Simulation summary

Formula, Symmetry, Method, r2SCAN+rVV10 anisotropy ratio (max/min) of the lattice thermal conductivity at 300 K, Lattice thermal conductivity along the least conductive direction at 300 K (dispersion-corrected r2SCAN) [W/(m K)], r2SCAN+vdW average phonon linewidth-to-frequency ratio at 300 K [%], Directionally averaged lattice thermal conductivity κL at 300 K from the r2SCAN phonon BTE [W/(m K)]
CdMg2Te3, Cc, Boltzmann equation in r2SCAN+rVV10, 1.21, 4.12, 1.2, 4.47